Computed values

compound	symmetry	method	result
ZnY₂ScN	P4/mmm	r2SCAN+D3(BJ)	volume of the unit cell (5 atoms) 98.87 Å³
silicon monoselenide	Pnma	r2SCAN+rVV10	conventional cell volume 175.1 Å³; number of atoms in the cell 8; volume per atom 21.89 Å³
Ti₃Ni₈Zn₅	Pm-3m	DFT-PBEsol	volume of the conventional unit cell (16 atoms) 191.7 Å³
Ni₃Ag₃Sn₂	P4mm	vdW-DF-cx	cell volume 125.5 Å³; number of atoms in the cell 8